monoclinic Cr4OF11 (space group No. 3) | r²SCAN+U shifted to the HSE06 gap | calculated optical absorption onset relative to E_g 0.46 eV | direct absorption onset at α = 10 μm⁻¹ 3.10 eV | α at 589 nm (direct transitions only) 0.00 per μm | maximum theoretical PV efficiency for a 0.5-micrometer-thick absorber (direct absorption only) 4.4 %
monoclinic Ac2MgIrO6 (space group No. 14) | r²SCAN | Fermi-level density of states 0.12 per eV per atom
hexagonal BaAuSn (space group No. 187) | r²SCAN (remark: doubtful: it relaxed to a cell whose proportions differ from the given one's by over 8%) | N(E) within ~0.2 eV of E_F 0.641 states/eV per atom | Fermi-surface average of v_F 4.570 10⁵ m/s
rhombohedral ZnSiS3 (space group No. 148) | G0W0+BSE | 589 nm refractive index with excitonic contributions included 2.787
tetragonal ZrWFe2 (space group No. 123) | PET-OMat-S (machine-learned potential) | atomic volume 14.8 Å3/atom
monoclinic Sr2ScSbO6, strontium-site vacancy | r²SCAN with HSE06 band edges | (-/2-) thermodynamic transition level above the valence band edge 1.23 eV | (-/2-) thermodynamic transition level below the conduction band edge 4.48 eV
tetragonal Tb2Ti2O5S2 (space group No. 139), (001) slab, S termination above Tb | r²SCAN | surface energy γ 0.35 J/m^2
tetragonal InSn2Se4 (space group No. 122) | r²SCAN+rVV10 | Fermi-level density of states 0.25 per eV per atom
orthorhombic SrLaFe3O7 (space group No. 35) | r²SCAN+U | rigidity modulus 36 GPa | Young's modulus E 96 GPa
tetragonal KMgIn3 (space group No. 119) | r²SCAN | bulk modulus K 31 GPa
orthorhombic KHgI3·H2O (space group No. 33) | r²SCAN+rVV10 | formation energy from the elements -0.95 eV per atom
rhombohedral MgInGaO4 (space group No. 160) | r²SCAN (remark: signs depend on the cell's orientation) | piezoelectric strain coefficient d15 2.0 pC/N | piezoelectric strain coefficient d22 1.5 pC/N | piezoelectric strain coefficient d31 2.3 pC/N | piezoelectric strain coefficient d33 -5.6 pC/N
tetragonal Co2FeF6 (space group No. 136) | r²SCAN+U | Co phonon band center 220 1/cm | Fe phonon band center 219 1/cm | F phonon band center 289 1/cm
LaIr2 on BP(110) | r²SCAN | interface energy per unit area 0.80 J/m^2
tetragonal YSc5Zn4 (space group No. 123) | r²SCAN | net magnetic moment μ 0.00 μB per atom
pyrite-type magnesium fluoride, electrons | HSE06+SOC | absolute Seebeck coefficient S(T = 300 K) at doping level N = 1e+18 cm⁻³ -406 uV/K | absolute Seebeck coefficient S(T = 300 K) at doping level N = 1e+19 cm⁻³ -215 uV/K | absolute Seebeck coefficient S(T = 300 K) at doping level N = 1e+20 cm⁻³ -69 uV/K